First-principles data

Within hybrid DFT (HSE06), a pair made of substitutional nitrogen on the oxygen site and substitutional zinc on the gallium site (N_O–Zn_Ga) in monoclinic gallium(III) oxide is found to have a total spin moment for q = +3 of 1 μB, a total spin moment for q = +2 of 2 μB, a total spin moment for q = 0 of 0 μB, a total spin moment for q = -1 of 1 μB and a total spin moment for q = -2 of 0 μB.